r2SCAN + SOC predicts that NaCuSe in P4/nmm (remark: The undoped crystal's own electrons and holes change the coefficient by 10 μV/K or more up to 10¹⁸ per cm³ at 600 K and up to 10¹⁹ at 900 K, and the second set's often at heavier doping and lower temperature too. Those values, of which some even have their sign reversed, hang on the gap, and on giving electrons and holes the same relaxation time. r2SCAN usually makes a gap too narrow. HSE06 gives these bands a gap of 1.16 eV) has an intrinsic σ/τ at 300 K of 5.4e-05 ×10¹⁸ per Ω m s, an intrinsic σ/τ at 600 K of 0.030 ×10¹⁸ per Ω m s and an intrinsic σ/τ at 900 K of 0.32 ×10¹⁸ per Ω m s. r2SCAN meta-GGA gives orthorhombic Sr-Co-Sn compound SrCoSn2 in Cmcm, #63 a N(EF) of 0.46 per eV per atom. r2SCAN meta-GGA predicts that rhombohedral Na4Cd3PuO8 (sodium cadmium plutonium oxide) in R-3m, #166 has a net spin moment of 0.1 μ_B/atom. r2SCAN meta-GGA gives the (110) surface of TbCu4Al8 in I4/mmm (ending in half a plane of Al over 2 Al and 2 Cu and, on the other side, ending in half a plane of Al over TbCu2) a γ_avg of 1.43 J/m^2 and a mean surface stress (fxx + fyy)/2 (tension positive) of 2.0 N/m. r2SCAN + SOC gives rhombohedral RbK2YCl6 (rubidium potassium yttrium chloride) in R3, #146 a spin-orbit-induced spin splitting in the valence band of 19 meV and a magnitude of the conduction-band spin splitting of 26 meV. DFT (PBEsol) gives trigonal CaMg5As4 (calcium magnesium arsenide) in P-3m1, #164 a formation enthalpy of -0.8 eV per atom. r2SCAN meta-GGA gives the (110) cubic V-W-Mo compound VWMo2 surface in Fm-3m, #225 (outermost layer VWMo2, subsurface VWMo2) a work function of 4.7 eV. r2SCAN+rVV10 predicts that hexagonal AsTeCl in P6_3mc, #186 has a modulus of rigidity of 17 GPa and a Young's modulus E of 43 GPa. DFT (PBEsol) gives a film, in (100) orientation, of TaGeSb (thickness t ≈ 7 Å (ordered-cell indices), Zr substitution at the outermost Ta sites) a work function of 3.9 eV. B3LYP predicts that trigonal ordered In0.5Ga0.5S0.5Se0.5 in P3m1, #156 has a calculated E_gap of 1.7 eV. r2SCAN meta-GGA predicts that tetragonal Hf-Pd-Al compound Hf2PdAl in P4/nmm, #129 has an ωp of 3.16 eV, a r.m.s. Fermi speed of 3.50 ×10⁵ m/s, a product of electrical resistivity ρ and carrier mean free path λ of 18.8 ×10⁻¹⁶ Ω m², a ħω_p,min of 2.30 eV, a maximum plasma frequency of 3.51 eV and a ρ × λ (best axis) of 15.6 ×10⁻¹⁶ Ω m². r2SCAN meta-GGA gives Rb10SrSn12 in I-43m a shortest Sn–Sn distance of 2.94 Å, a minimum strontium–tin bond distance d_min of 3.51 Å and a minimum rubidium–tin bond distance d_min of 3.79 Å.